First-principles data

## monoclinic CaLa$_{2}$I$_{6}$ (C2/m)
r2SCAN+rVV10 results
total magnetic moment per atom: 0.00 μB/atom

## SbTeSe3 (P21/m)
r2SCAN+rVV10 results
wavelength at the reflectance minimum: 540 nm
reflectivity at the dip: 41 %